Calculated properties

At the r²SCAN level, orthorhombic zirconium iridium silicide ZrIr4Si2 in Pnma shows a formation energy relative to the convex hull of 22 meV/atom, an atomisation energy per atom of 7.09 eV atom⁻¹, an electronic DOS g(E_F) of 0.47 per eV per atom, a Sommerfeld parameter γ from the bare DOS at E_F of 7.70 mJ/(mol K²), a density of 14.95 g cm⁻³ and a ΔE_f with SOC of -0.847 eV atom⁻¹. At the r²SCAN level, hexagonal Dy-Pd-Pb compound DyPdPb in P-62m shows an isochoric molar heat capacity at 50 K of 42.6 J/(mol K), an isochoric molar heat capacity at 100 K of 63.6 J/(mol K), an isochoric molar heat capacity at 200 K of 71.7 J/(mol K), an isochoric molar heat capacity at 298 K of 73.5 J/(mol K), an isochoric molar heat capacity at 600 K of 74.4 J/(mol K) and an isochoric molar heat capacity at 1000 K of 74.7 J/(mol K). According to r²SCAN, trigonal InO3Si in P-31m has a vibrational entropy at 50 K of 4.5 J/(mol K), a vibrational entropy at 100 K of 17.5 J/(mol K), a vibrational entropy at 200 K of 47.0 J/(mol K), a vibrational entropy at 298 K of 75.5 J/(mol K), a vibrational entropy at 600 K of 144.0 J/(mol K) and a vibrational entropy at 1000 K of 203.0 J/(mol K). At the r²SCAN level, tetragonal Sr-Rh-Sn compound Sr2RhSn8 in P4/mmm shows a formation energy relative to the convex hull of 81 meV/atom, an atomisation energy per atom of 3.55 eV atom⁻¹, an electronic DOS g(E_F) of 0.24 per eV per atom, a Sommerfeld parameter γ from the bare DOS at E_F of 6.2 mJ/(mol K²), a density of 7.05 g cm⁻³ and a ΔE_f with SOC of -0.358 eV atom⁻¹.